{"compound": "chalcopyrite CuGaS2", "experiment": "density = 4.4 g/cm³ (gallite, calculated from lattice constants, X-ray cell)", "method": "r2SCAN", "density [g/cm³]": 4.41, "cohesive energy [eV/atom]": 3.87}
{"compound": "NiGaO(AsO4)", "space_group": "C2/c", "method": "r²SCAN+U", "density [g/cm³]": 5.16}
{"compound": "rhombohedral intermetallic Ba2Rh3Pd", "space_group": "R-3m, no. 166", "method": "r²SCAN+rVV10", "density [g/cm³]": 9.45, "energy above competing phases [meV/atom]": 6, "cohesive energy [eV/atom]": 4.67, "states at Fermi level [per eV per atom]": 0.59}
{"compound": "brizziite (NaSbO3)", "experiment": "density = 4.8 g/cm³ (powder, commercial grade, about 95% pure)", "method": "r²SCAN+rVV10", "density [g/cm³]": 5.01, "cohesive energy [eV/atom]": 4.33}
{"compound": "K2Mn3Br8", "space_group": "R-3m", "method": "r²SCAN+U+rVV10", "density [g/cm³]": 3.62, "energy above competing phases [meV/atom]": 35}
{"compound": "orthorhombic cadmium manganese rhodium oxide (CdMnRhO4)", "space_group": "Imma, no. 74", "method": "r2SCAN", "density [g/cm³]": 6.66, "energy above competing phases [meV/atom]": 55, "cohesive energy [eV/atom]": 4.45}
{"compound": "orthorhombic RbXeF5", "space_group": "Imm2, no. 44", "method": "r2SCAN", "density [g/cm³]": 3.44, "energy above competing phases [meV/atom]": 21, "cohesive energy [eV/atom]": 2.08}
{"compound": "monoclinic nickel tantalum telluride (Ni2TaTe2)", "space_group": "C2/m, no. 12", "method": "r²SCAN+rVV10", "density [g/cm³]": 9.43, "energy above competing phases [meV/atom]": 359, "cohesive energy [eV/atom]": 4.67, "states at Fermi level [per eV per atom]": 0.59}
{"compound": "tetragonal PaOS", "space_group": "P4/nmm, no. 129", "experiment": "density = 9.44 g/cm³ (X-ray)", "method": "r2SCAN", "density [g/cm³]": 9.35, "energy above competing phases [meV/atom]": -88, "cohesive energy [eV/atom]": 7.02}
{"compound": "NaScTi2O6", "space_group": "Pmc21", "method": "r2SCAN", "density [g/cm³]": 4.14, "cohesive energy [eV/atom]": 6.43}
{"compound": "rhombohedral lanthanum bromide (LaBr)", "space_group": "R-3m, no. 166", "method": "r2SCAN", "density [g/cm³]": 4.82, "cohesive energy [eV/atom]": 4.14}
{"compound": "hexagonal intermetallic PrPd6In6", "space_group": "P6/mmm, no. 191", "method": "r²SCAN+rVV10", "density [g/cm³]": 9.84, "energy above competing phases [meV/atom]": 55, "states at Fermi level [per eV per atom]": 0.39}
{"compound": "monoclinic CsNbMoTcS3", "space_group": "P21/m, no. 11", "method": "r²SCAN+rVV10", "density [g/cm³]": 5.19, "cohesive energy [eV/atom]": 5.26, "states at Fermi level [per eV per atom]": 0.101}
{"compound": "trigonal thallium europium telluride (Tl2EuTe2)", "space_group": "P-3m1, no. 164", "method": "r2SCAN", "density [g/cm³]": 7.16, "energy above competing phases [meV/atom]": 18, "cohesive energy [eV/atom]": 3.16}
{"compound": "tetragonal thallium zinc iodide (Tl2ZnI4)", "space_group": "I-42m, no. 121", "method": "r²SCAN+rVV10", "density [g/cm³]": 6.30, "energy above competing phases [meV/atom]": 9, "cohesive energy [eV/atom]": 2.44}
{"compound": "tetragonal lanthanum actinium bismuth telluride (LaAc2Bi3Te2)", "space_group": "I4/mmm, no. 139", "method": "r2SCAN", "density [g/cm³]": 8.38, "energy above competing phases [meV/atom]": 39, "cohesive energy [eV/atom]": 4.16, "states at Fermi level [per eV per atom]": 0.20}
{"compound": "rhombohedral sodium tin oxide (Na2Sn2O3)", "space_group": "R32, no. 155", "method": "r2SCAN", "density [g/cm³]": 4.48, "energy above competing phases [meV/atom]": 133, "cohesive energy [eV/atom]": 3.97}
{"compound": "TaCo3", "space_group": "P63/mmc", "experiment": "TaCo3 (α, Cu3Au type, Pm-3m): density = 12.25 g/cm³ (X-ray density, metastable phase, X-ray diffraction)", "method": "r2SCAN", "density [g/cm³]": 12.54, "states at Fermi level [per eV per atom]": 0.77}
{"compound": "monoclinic K2VCl4F2", "space_group": "C2/m, no. 12", "method": "r²SCAN+rVV10", "density [g/cm³]": 2.57, "energy above competing phases [meV/atom]": -14, "cohesive energy [eV/atom]": 3.91}
{"compound": "Be2SiO4", "space_group": "R-3", "experiment": "density = 3 g/cm³ (phenazite, 298 K)", "method": "r2SCAN", "density [g/cm³]": 2.97, "energy above competing phases [meV/atom]": -15, "cohesive energy [eV/atom]": 6.39}
{"compound": "NaPO2F2", "space_group": "P-421m", "method": "rev-vdW-DF2", "density [g/cm³]": 2.10, "energy above competing phases [meV/atom]": 40}
{"compound": "Li2Te2O5", "space_group": "P21/c", "method": "r²SCAN+rVV10", "density [g/cm³]": 4.77, "energy above competing phases [meV/atom]": -4, "cohesive energy [eV/atom]": 4.08}
{"compound": "tetragonal ordered PbZr0.5Ti0.5O3", "space_group": "I4mm, no. 107", "method": "r2SCAN", "density [g/cm³]": 7.94, "energy above competing phases [meV/atom]": 31, "cohesive energy [eV/atom]": 5.92}
{"compound": "tetragonal rubidium platinum phosphide (RbPt4P)", "space_group": "P4/n, no. 85", "system": "ISPIN = 1", "method": "r2SCAN", "density [g/cm³]": 9.18, "cohesive energy [eV/atom]": 4.72, "states at Fermi level [per eV per atom]": 0.272}